Sc3Au2In (P4/mmm) by r2SCAN → Fermi-level density of states g(E_F) in the presence of SOC 0.68 per eV per atom
rhombohedral InBiS2 (R-3m) by r2SCAN+rVV10 → Fermi-level density of states g(E_F) in the presence of SOC 0.15 per eV per atom
orthorhombic IrCoMg4La2 (Amm2) by r2SCAN → Fermi-level density of states g(E_F) in the presence of SOC 0.55 per eV per atom, spin-orbit-corrected cohesive energy E_coh 3.44 eV per atom
AgOs2O2Br6 (Cm) by r2SCAN+rVV10 → Fermi-level density of states g(E_F) in the presence of SOC 0.49 per eV per atom
PtCu2Zn4 (I4/mmm) by r2SCAN → Fermi-level density of states g(E_F) in the presence of SOC 0.25 per eV per atom, spin-orbit-corrected cohesive energy E_coh 2.91 eV per atom
tetragonal GaHf4Ge (I422) by r2SCAN → Fermi-level density of states g(E_F) in the presence of SOC 0.57 per eV per atom
monoclinic Sn2NpNa3Te6 (C2/m) by r2SCAN+rVV10 → Fermi-level density of states g(E_F) in the presence of SOC 0.33 per eV per atom
MgAg6Sb (P4/mmm) by r2SCAN → Fermi-level density of states g(E_F) in the presence of SOC 0.32 per eV per atom
Pd3Pt2Cu4 (C2/m) by r2SCAN → Fermi-level density of states g(E_F) in the presence of SOC 0.64 per eV per atom
orthorhombic Pt2Ni5V (Pbam) by r2SCAN → Fermi-level density of states g(E_F) in the presence of SOC 1.21 per eV per atom, spin-orbit-corrected cohesive energy E_coh 4.94 eV per atom
hexagonal AuTi4C2P (P-6m2) by r2SCAN → Fermi-level density of states g(E_F) in the presence of SOC 0.65 per eV per atom
orthorhombic Ir3Rh3Zr2 (Pmmm) by r2SCAN → Fermi-level density of states g(E_F) in the presence of SOC 0.69 per eV per atom, spin-orbit-corrected cohesive energy E_coh 6.53 eV per atom
FeRhPtZn (F-43m) by r2SCAN → Fermi-level density of states g(E_F) in the presence of SOC 0.65 per eV per atom, spin-orbit-corrected cohesive energy E_coh 4.54 eV per atom
trigonal Pt2IrSb6 (P-31m) by r2SCAN → Fermi-level density of states g(E_F) in the presence of SOC 0.31 per eV per atom
La3Bi2Sb (Immm) by r2SCAN+rVV10 → Fermi-level density of states g(E_F) in the presence of SOC 0.14 per eV per atom
CaAu3Sn (P4/nmm) by r2SCAN → Fermi-level density of states g(E_F) in the presence of SOC 0.45 per eV per atom
LaHfNi2Si2 (P-3m1) by r2SCAN → Fermi-level density of states g(E_F) in the presence of SOC 0.52 per eV per atom, spin-orbit-corrected cohesive energy E_coh 5.55 eV per atom